rev-vdW-DF2 predicts that AgSbSn in Pmc2_1 (remark: doubtful: it includes the strain energy of another functional's geometry) has a formation energy from the elements of 0.05 eV per atom. LDA predicts that Ca4N2HCl in R-3m has a formation energy from the elements of -1.45 eV per atom. r2SCAN predicts that Ba2PuNbO6 in C2/m has a formation energy from the elements of -3.25 eV per atom. MACE-MPA-0 (machine-learned potential) predicts that Mg3CdBeSeTe4 in Cm has a formation energy from the elements of -0.71 eV per atom.